r2SCAN meta-GGA gives BiF6Na2Rb (R3, #146) a unit cell volume (hexagonal axes) of 489.6 Å³ and a number of atoms in the cell of 30.